Calculated properties

Hg3SeTe2 (Cm), Cm order
functional: PET-MAD-S 1.6+D3(BJ) (machine-learned potential)
energy relative to the Cc ordering: 3.784 meV atom⁻¹